Simulation summary

hexagonal LaNiP (P6$_3$/mmc) / r²SCAN / barycentre of the filled part of the P 3p band referenced to the Fermi energy: -3.49 eV
La4Te7 (P-42m) / r2SCAN+rVV10 / barycentre of the filled part of the Te 5p band referenced to the Fermi energy: -2.96 eV
monoclinic La$_4$As$_2$PS (P2/m) / r2SCAN+rVV10 / barycentre of the filled part of the As 4p band referenced to the Fermi energy: -2.31 eV / P 3p electron count per atom (filled states): 3.8 / barycentre of the filled part of the P 3p band referenced to the Fermi energy: -2.44 eV / S 3p electron count per atom (filled states): 4.6 / barycentre of the filled part of the S 3p band referenced to the Fermi energy: -4.27 eV
tetragonal U$_2$CuSb$_4$ (P-4m2) / r²SCAN / barycentre of the filled part of the Sb 5s band referenced to the Fermi energy: -9.42 eV / Sb 5p electron count per atom (filled states): 3.4 / barycentre of the filled part of the Sb 5p band referenced to the Fermi energy: -2.83 eV
Cs2TlTeSe (P21/m) / r2SCAN+rVV10 / barycentre of the filled part of the Te 5s band referenced to the Fermi energy: -10.75 eV / Te 5p electron count per atom (filled states): 4.6 / barycentre of the filled part of the Te 5p band referenced to the Fermi energy: -1.98 eV / Se 4p electron count per atom (filled states): 5.0 / barycentre of the filled part of the Se 4p band referenced to the Fermi energy: -1.48 eV
MnSn3Te4 (Cmmm) / r2SCAN+rVV10 / barycentre of the filled part of the Te 5s band referenced to the Fermi energy: -11.85 eV / Te 5p electron count per atom (filled states): 4.5 / barycentre of the filled part of the Te 5p band referenced to the Fermi energy: -3.34 eV
monoclinic Y$_6$C$_2$Te$_3$Se (C2/m) / r²SCAN / barycentre of the filled part of the Te 5p band referenced to the Fermi energy: -3.61 eV / Se 4p electron count per atom (filled states): 4.6 / barycentre of the filled part of the Se 4p band referenced to the Fermi energy: -4.79 eV
tetragonal AgGa$_2$S$_4$ (P-42m) / r²SCAN / barycentre of the filled part of the S 3p band referenced to the Fermi energy: -2.71 eV